Simulation summary

CrNi$_9$In$_2$ (P4/mmm) by r2SCAN -> minimum chromium–nickel bond distance d$_{min}$ 2.47 Å, nearest-neighbour spacing d(Ni–Ni) 2.47 Å, minimum nickel–indium bond distance d$_{min}$ 2.58 Å
BiScIrO$_6$ (P$\bar{3}$1c), temp. 300 K by r2SCAN -> 50% thermal conductivity accumulation frequency at 100 nm grain size 62 cm⁻¹, 90% thermal conductivity accumulation frequency at 100 nm grain size 328 cm⁻¹